HgZnSSe (P6_3mc) | vdW-DF-C09 | average electron effective mass: 0.04 m0
Ba2CeCo2O6 (C2/m) | r2SCAN+U | average Bader charge of Ba: 1.57 e | average Bader charge of Ce: 2.36 e | average Bader charge of Co: 1.16 e | average Bader charge of O: -1.30 e
BaZn2(PO4)2 (P21/c), interstitial O, in the growth that favours it most | r2SCAN with HSE06 band edges | defect formation energy E^f for a mid-gap Fermi level: 2.82 eV
β1-Mg3In | r2SCAN meta-GGA | mean Mg Bader volume: 10.8 Å3 | mean In Bader volume: 56.4 Å3
K2Cu2Cl5 (Ima2) | r2SCAN+rVV10 | μ_0M_s: 0.033 T | electron spin polarisation at εF: -82 %
Ba8Ni6N7 (C2/c) | HSE06 hybrid DFT | size of the largest magnetic moment inside any nickel atomic sphere: 0.82 Bohr magnetons | size of the largest magnetic moment inside any nitrogen atomic sphere: 0.20 Bohr magnetons
Lu2Mo4O15 (P2_1/c) | r2SCAN meta-GGA | volumetric mass density: 5.00 g/cc | E_compound − E_competing phases: -2 meV per atom | E_coh: 6.10 eV/atom
In2AlSb3 (I-4m2), at 600 K | r2SCAN+rVV10 | 3rd-order/2nd-order force ratio in percent for thermal displacements with classical statistics: 25 | % of heat-carrying phonon scattering from 4ph processes: 31 | coherence contribution to lattice thermal conductivity in percent: 2
bixbyite In2O3, interstitial magnesium (Mg_{i}) diffusion, doubly positive | CCSD(T) embedded in RPA+ (remark: this method missed its lab check) | migration barrier in all three dimensions: 1.11 eV
copper(110)/tungsten disulfide monolayer | r2SCAN+rVV10 | unrelaxed work of adhesion: 0.946 J/m^2 | vertical distance between the monolayer and the surface: 2.221 angstrom | WF of the contact: 4.485 eV
Ag2AuZn2 (Immm) | r2SCAN meta-GGA | mean Ag Bader volume: 18.0 Å3 | mean Au Bader volume: 21.5 Å3 | mean Zn Bader volume: 12.8 Å3
YUPo4 (Imm2) | r2SCAN+rVV10 | theoretical E_gap: 0.00 eV
NZP-type BaTi4(PO4)6, (0001)-oriented surface, top layer Ti, then 3 O, from the bulk band edges | r2SCAN meta-GGA | surface ionisation energy: 5.07 eV
YAlSe3 (Pm) | r2SCAN+rVV10 | elastic constant C46: -3.0 GPa
ZnCdSi2As4 (I-4) | GLLB-SC | average electron effective mass: 0.09 m0
YMn3Pd12 (P4/mmm) | r2SCAN meta-GGA (remark: metallic, and in good metals electrons carry most of the heat) | ratio of bulk to shear moduli (K/G): 2.92 | vl: 4.67 km s⁻¹ | vt: 2.26 km s⁻¹ | mean acoustic wave velocity: 2.54 km s⁻¹ | Debye temperature: 304 K | κph,min: 0.82 W/(m K)
Sc4CuGaAl2 (R-3m) | r2SCAN meta-GGA | imaginary part of the interband dielectric function at 3 eV: 14 | imaginary part of the interband dielectric function at 5 eV: 7.4
Sr2Ir2ZnGa (Ibam) | r2SCAN meta-GGA | density of states at the Fermi level: 0.21 per eV per atom
Cu2SnS3 (Imm2), +1% biaxial strain in the (001) plane | MACE-MPA-0 (machine-learned potential) (remark: without LO-TO splitting) | highest optical phonon frequency at Γ: 324 cm^-1
KSmGeSe4 (P21) | r2SCAN+rVV10 | me* (DOS): 3.4 m0 | Nc at 300 K: 1.6e+20 cm⁻³ | energy separation to the next conduction band: 0.25 eV | mh*: 0.75 m0 | m*_DOS,h: 1.6 m0 | hole effective density of states (Nv) at 300 K: 5.3e+19 cm⁻³
YNiAl (Pnma) | r2SCAN meta-GGA | worst-axis resistivity scaling figure of merit ρ0 × λ: 25.0 ×10⁻¹⁶ Ω m²
beryllium oxide (10-10) [P6_3mc]/gallium oxide (10-11) [R-3c] interface | r2SCAN+rVV10 | work of separation W_sep: 2.54 J/m^2 | smallest cross-interface atomic separation: 1.59 angstrom | interface dipole: -0.253 eV
B2 CaPd | r2SCAN meta-GGA (remark: metallic, and in good metals electrons carry most of the heat) | κe (Wiedemann–Franz, 300 K): 100 W/(m K) | ratio of bulk to shear moduli (K/G): 2.70 | vl: 4.02 km s⁻¹ | vt: 2.00 km s⁻¹ | mean acoustic wave velocity: 2.25 km s⁻¹ | Debye temperature: 241 K | κph,min: 0.58 W/(m K)
chalcopyrite LiAlTe2, substitutional nitrogen impurity at the tellurium site (N_{Te}), at the allowed chemical potentials that minimize its formation energy | r2SCAN+rVV10 with HSE06 band edges (remark: further charges may be stable) | defect formation energy E^f for a mid-gap Fermi level: 2.20 eV
C2H6Cl4STe (P2_1/c) | r2SCAN+rVV10 shifted to the HSE06 gap | photon energy at which the direct absorption coefficient reaches 1 μm⁻¹: 3.34 eV | theoretical onset–gap separation (E_onset − E_gap): 0.11 eV | photon energy at which the direct absorption coefficient reaches 10 μm⁻¹: 3.55 eV | direct contribution to the absorption coefficient at 589 nm: 0.00 per μm | ideal PCE at 0.5 μm absorber thickness (direct transitions only): 2.0 %
PdPtCu6 (P4/mmm) | r2SCAN meta-GGA | imaginary part of the interband dielectric function at 3 eV: 10 | imaginary part of the interband dielectric function at 5 eV: 4.8
SrMgIr (Pnma) | r2SCAN meta-GGA | density of states at the Fermi level: 0.45 per eV per atom
BaCeBeSe4 (P2_1/m) | r2SCAN+rVV10 | energy above the hull (EAH): 19 meV per atom | E_coh: 4.79 eV/atom | volumetric mass density: 5.53 g/cc
Y4SiAs2Se (I-4m2), (100)-oriented surface, t_film = 8.6 Å | r2SCAN+D3(BJ) | density of states within about 0.2 eV of the Fermi energy: 0.102 states/eV per atom
Y5PtZn4 (P4/mmm) | DFT (PBEsol) | density of states within about 0.2 eV of the Fermi energy: 0.857 states/eV per atom | GH: 37.22 GPa | VRH-averaged elastic modulus E: 95.73 GPa | elastic stiffness constant C11: 114.9 GPa | elastic stiffness constant C12: 59.81 GPa | elastic stiffness constant C13: 55.67 GPa
CsRbSn2O3 (R-3m), -2.4% (10-10) biaxial strain | DFT-LDA | cell volume per atom: 22.5 Å3/atom
HoIrSi3 (I4mm) | r2SCAN meta-GGA | lightness (L*): 78 | a* value: 2 | b* coordinate in CIELAB colour space: 0.00 | CIE 1976 a,b chroma: 2